Computed values

Task: estimate the r²SCAN result for BeAlH5 (P21).
Answer: abs(C_Q) for Al 1.13 MHz and frequency of the uppermost Al NQR line 0.334 MHz

Q: What does HSE give for a Ga-on-Cu antisite defect in CuGa₃As₂Se₂ (#115) (remark: further charges may be stable)?
A: The transition level ε(+/2+) measured from the VBM is 0.94 eV, the transition level ε(+/2+) measured down from the CBM is 0.03 eV, the transition level ε(0/+) measured from the VBM is 0.97 eV and the transition level ε(0/+) measured down from the CBM is 0.00 eV.

Q: What does TM give for Rh₈Cu (#139)?
A: The density of electronic states g(E) within roughly 0.2 eV on either side of the Fermi level is 1.639 states/eV per atom.

Task: estimate the r²SCAN+rVV10 result for TaSi₂(0001) [P6₄22] on top of Ta₂GaC(0001) [P6₃/mmc].
Answer: interfacial work of separation 5.20 J/m2, minimum atom–atom distance between film and substrate 2.53 Å and ΔΦ (TaSi₂ relative to Ta₂GaC) -0.77 eV

Task: estimate the RPA@r²SCAN result for NaBe4P3 (R-3m).
Answer: formation enthalpy -0.47 eV atom⁻¹

Task: estimate the r²SCANh result for RbLaO₂ (#166).
Answer: formation enthalpy -2.84 eV atom⁻¹

Q: What does r²SCAN with HSE06 band edges give for the interface between Nb₃Os and InGaAs₂(110) (remark: this method failed its lab check)?
A: The p-type Schottky barrier height is 0.55 eV.

Q: What does PBEsol+U give for CdSnSSe (#187)?
A: The C44 is 15.62 GPa, the polycrystalline Poisson's ratio ν (Hill average) is 0.369, the aggregate compressional wave velocity V_P is 3.878 km s⁻¹, the polycrystalline transverse sound velocity is 1.765 km s⁻¹ and the Debye characteristic temperature from elastic data is 207.2 K.

Task: estimate the r²SCAN+rVV10 result for a-ZnO–In₂O₃–SiO₂ (77.2 mol% ZnO, 17 mol% In₂O₃, 5.8 mol% SiO₂) (remark: a learned potential made the glass).
Answer: volumetric mass density 5.86 g/cm3

Task: estimate the r²SCAN+rVV10 result for In₄IBrCl₂ (#10).
Answer: hull distance 74 meV/atom, cohesive energy E_c 2.77 eV atom⁻¹, crystal density 4.92 g/cm3 and ΔE_f with SOC -0.737 eV atom⁻¹

Q: What does vdW-DF-C09 give for an As-for-S substitution (site 1 of 4) in In₃GaS₄ (#10) (sublattice concentration 1/16)?
A: The computed largest energy gap near the Fermi level is 0.889 eV and the computed occupied-unoccupied gap is 0.000 eV.

Task: estimate the RPA@r²SCAN result for TiNbSb (#129).
Answer: relative total energy (I4mm phase taken as zero) 18.56 meV/atom